DFT results

Task: estimate the DFT-r2SCAN result for La2Cu3Ga in Fmmm, #69.
Answer: ΔH_f -0.31 eV atom⁻¹

Task: estimate the r2SCAN+rVV10 result for Cs3U3SnSe8 in R-3m.
Answer: ΔH_f -1.46 eV atom⁻¹

Task: estimate the rev-vdW-DF2 result for BaTaP2 in R-3m, #166 (remark: doubtful: it includes the strain energy of another functional's geometry).
Answer: ΔH_f -0.82 eV atom⁻¹

Task: estimate the MS-PBEl result for V2CrB6 in P6/mmm (remark: doubtful: it includes the strain energy of another functional's geometry).
Answer: ΔH_f -0.58 eV atom⁻¹